Computed values

PET-OMat predicts that BaCaAu2Ge2 [P-3m1] has a rise of pressure for each kelvin at fixed volume and 300 K by a learned potential of 2.41 MPa/K. PET-OMat gives Mg4NiO5 [R-3m] a rise of pressure for each kelvin at fixed volume and 300 K by a learned potential of 5.26 MPa/K. PET-OMAD gives TiMoP4 [Cm] a rise of pressure for each kelvin at fixed volume and 300 K by a learned potential of 3.41 MPa/K. PET-OMAD gives SrPtP2 [Cmcm] a rise of pressure for each kelvin at fixed volume and 300 K by a learned potential of 2.11 MPa/K. PET-OMat gives BeSi2As2 [I41/amd] a rise of pressure for each kelvin at fixed volume and 300 K by a learned potential of 0.89 MPa/K. PET-OMat gives InVF6 [Imma] a rise of pressure for each kelvin at fixed volume and 300 K by a learned potential of 0.03 MPa/K. PET-OMat predicts that Zr4AsTe3 [P-6m2] has a rise of pressure for each kelvin at fixed volume and 300 K by a learned potential of 2.50 MPa/K. PET-OMat predicts that PaHfTc2 [Fm-3m] has a rise of pressure for each kelvin at fixed volume and 300 K by a learned potential of 2.89 MPa/K. PET-OMAD predicts that half-Heusler ZrIrAs [F-43m] has a rise of pressure for each kelvin at fixed volume and 300 K by a learned potential of 3.78 MPa/K. PET-OMAD gives L12 NaPb3 a rise of pressure for each kelvin at fixed volume and 300 K by a learned potential of 3.14 MPa/K. PET-MAD gives La2(SO4)3 [C222] a rise of pressure for each kelvin at fixed volume and 300 K by a learned potential of 0.33 MPa/K. PET-OMAD predicts that NbSiAs [P4/nmm] has a rise of pressure for each kelvin at fixed volume and 300 K by a learned potential of 4.27 MPa/K.